Calculated properties

1. Zn<sub>2</sub>Pt<sub>3</sub>Fe (space group #123): HSE12s cell volume V (Z = 1) 86.34 Å³
2. Al4PAsSb2 (space group I-42m): DFT-PBEsol cell volume V (16 atoms) 404.4 Å³
3. Ti<sub>3</sub>S<sub>3</sub>SeTe<sub>2</sub> (space group #157): rVV10 cell volume V (9 atoms) 208.0 Å³
4. ZnGe<sub>4</sub>N<sub>2</sub>H<sub>6</sub>S<sub>9</sub> (space group #24): DFT-HSE06 cell volume V 4093 Å³, number of formula units Z 4